Simulation summary

* BiGaTe (Pm): r²SCAN+rVV10 and r²SCAN wavenumber of the most intense Raman band 102 cm-1, area fraction of the most intense Raman line in per cent 76, absolute Raman scattering efficiency of the strongest line 28000 ×10⁻⁹ per cm per sr, sum of the scattering efficiencies of all Raman lines 37000 ×10⁻⁹ per cm per sr, average electronic contribution to the dielectric constant 10.03